Computed values

| Compound | Space group | Functional | Reflectance at 450 nm [%] | Reflectance at 550 nm [%] | Reflectance at 633 nm [%] | Reflectance at 650 nm [%] |
|---|---|---|---|---|---|---|
| Ba₃Zn₂In₃ | Cmcm, #63 | r2SCAN | 53 | 52 | 50 | 49 |
| Ca₂Cu₂Ge | C2/c, #15 | r2SCAN | 52 | 57 | 58 | 58 |